Computed values

Am₂Ti₂O₅S₂ in I4/mmm was studied in DFT (r2SCAN), where its real relative permittivity (n² − k²) at 633 nm equals 6.5 and its optical dielectric constant (imaginary part, 633 nm) equals 1.2.

Within DFT (r2SCAN), MoFeP in P2₁/m is found to have a magnetization M of 0.00 μB/atom.

Pu3HfO7 in Cmcm was studied in r2SCAN+U, where its formation energy relative to the convex hull equals 11 meV/atom and its theoretical density equals 10.81 g cm⁻³.

Within DFT (r2SCAN), YRh4Cd in P63mc is found to have a theoretical density of 10.09 g cm⁻³, a cohesive energy of 4.99 eV per atom and a N(EF) of 0.47 per eV per atom.

RbLi₆(BO₃)₂F in Pnma was studied in DFT (r2SCAN) (remark: without LO-TO splitting), where its highest-frequency Γ mode without LO–TO splitting equals 1387 cm^-1.

Within hybrid DFT (HSE06), Ca2AtBr3 in R-3m is found to have a calculated monolayer band gap of 5.21 eV.

Within LAK, BaTiTe3 in P3m1 is found to have an electron band mass of 0.91 mₑ.

Substitutional C on the Ga site in RuGa₂ in Fddd (under the most favorable growth conditions for the defect) was studied in r2SCAN with HSE06 band edges (remark: further charges may be stable), where its defect formation energy at the valence band maximum (q = +1) equals 3.49 eV, its defect formation energy at the valence band maximum (q = 0) equals 3.70 eV and its defect formation energy at the valence band maximum (q = -1) equals 3.76 eV.

Within DFT (LDA), URh₂Si₂ in P4/nmm is found to have a magnetization M of 0.18 μB/atom.

trigonal PtSe₂(0001) covered by cubic PtSn₂(110) was studied in r2SCAN+rVV10, where its interfacial work of separation equals 0.54 J m-2, its minimum distance across the interface d_min equals 2.56 Å and its Φ(PtSn₂) − Φ(PtSe₂) equals -0.37 eV.

Au₂GeSe₃ in Cmc2₁ (+0.75% biaxial strain parallel to (100)) was studied in r2SCAN+D3(BJ), where its cell parameter a equals 11.62 Å, its lattice constant b equals 8.296 Å, its c lattice constant equals 6.401 Å, its theoretical density equals 7.570 g cm⁻³, its mean nearest-neighbor separation equals 2.392 Å and its minimum first-shell distance around Au equals 2.435 Å.

Within hybrid DFT (HSE06), Fe(H3PO4)2(H2PO4)2 in P-1 is found to have a calculated band-gap energy of 4.42 eV.